r²SCAN gives Cu<sub>2</sub>NiTe<sub>4</sub> (Imma, orthorhombic) a plasma frequency of 4.17 eV, a rms Fermi velocity of 4.94 ×10⁵ m/s, a resistivity times mean free path of 15.0 ×10⁻¹⁶ Ω m², a lowest plasma frequency of 4.00 eV, a highest plasma frequency of 4.36 eV and a resistivity times mean free path along best axis of 13.8 ×10⁻¹⁶ Ω m².

r²SCAN predicts that Hf2ZrGe (Cmcm) has a plasma frequency of 3.35 eV, a rms Fermi velocity of 3.63 ×10⁵ m/s, a resistivity times mean free path of 16.2 ×10⁻¹⁶ Ω m², a lowest plasma frequency of 2.13 eV, a highest plasma frequency of 4.42 eV and a resistivity times mean free path along best axis of 9.40 ×10⁻¹⁶ Ω m².